DFT results

1. Ta2RuAl (Immm): hybrid DFT (HSE06) lowest ω$_{opt}$(Γ) (< 0 if imaginary) 141.9 1/cm
2. Cu$_2$P$_2$O$_7$ (P2$_1$/c): PET-OMat-S (machine-learned potential) lowest ω$_{opt}$(Γ) (< 0 if imaginary) 67.19 1/cm
3. ZrTiPd (P4/nmm), +1.6% biaxial strain in the (001) plane: MACE-MPA-0 (machine-learned potential) lowest ω$_{opt}$(Γ) (< 0 if imaginary) 78.13 1/cm
4. Ti$_3$S$_5$Se (R3): HSE06+D3(BJ) lowest ω$_{opt}$(Γ) (< 0 if imaginary) 113.8 1/cm
5. AgAu2Pb (Cmc21): DFT (PBEsol) lowest ω$_{opt}$(Γ) (< 0 if imaginary) 31.58 1/cm
6. Sc$_2$Ga$_3$AlN$_6$ (C2/m): DFT (PBEsol) lowest ω$_{opt}$(Γ) (< 0 if imaginary) 116.0 1/cm
7. ordered Sc$_{0.4}$In$_{0.4}$Ga$_{0.2}$N (C2/m): DFT (PBEsol) lowest ω$_{opt}$(Γ) (< 0 if imaginary) 112.4 1/cm
8. In$_4$Al$_2$PAs$_5$ (P3m1): DFT (r2SCAN) lowest ω$_{opt}$(Γ) (< 0 if imaginary) 31.70 1/cm, directionally averaged lattice thermal conductivity κ$_L$ at 300 K 18.74 W/m·K, phonon thermal conductivity perpendicular to the c-axis at 300 K 21.80 W/m·K, average lattice thermal conductivity of the isotopically pure crystal at 300 K 18.77 W/m·K
9. ordered Hf$_{0.5}$Zr$_{0.5}$Pd (Pmmm): PET-OMAD-S (machine-learned potential) (remark: doubtful) lowest ω$_{opt}$(Γ) (< 0 if imaginary) 92.31 1/cm
10. NiZnAs (F$\bar{4}$3m): PET-OMat-S (machine-learned potential) lowest ω$_{opt}$(Γ) (< 0 if imaginary) 156.0 1/cm
11. Na$_2$CaGeCl$_6$ (R3), -1.5% biaxial strain in the (0001) plane: DFT (r2SCAN) lowest ω$_{opt}$(Γ) (< 0 if imaginary) 77.86 1/cm, mean clamped-ion dielectric constant 3.127, orientationally averaged refractive index in the long-wavelength limit 1.768, refractive index difference n$_e$ − n$_o$ 0.015
12. FePt$_2$In (P4/mmm): SOGGA (remark: not the ground state) lowest ω$_{opt}$(Γ) (< 0 if imaginary) 80.29 1/cm
13. TaTi$_2$CN$_2$ (Cm): PET-OMat-S (machine-learned potential) lowest ω$_{opt}$(Γ) (< 0 if imaginary) 170.7 1/cm
14. elpasolite Cs$_2$NaInCl$_6$: PET-OMAD-S (machine-learned potential) lowest ω$_{opt}$(Γ) (< 0 if imaginary) 21.74 1/cm
15. Ba$_2$Y$_2$O$_5$ (C2/m): PET-OMAD-S (machine-learned potential) lowest ω$_{opt}$(Γ) (< 0 if imaginary) 87.10 1/cm, directionally averaged lattice thermal conductivity κ$_L$ at 300 K 4.302 W/m·K, average lattice thermal conductivity of the isotopically pure crystal at 300 K 4.309 W/m·K
16. Zr$_2$InC (R3m): hybrid DFT (HSE06) lowest ω$_{opt}$(Γ) (< 0 if imaginary) 82.65 1/cm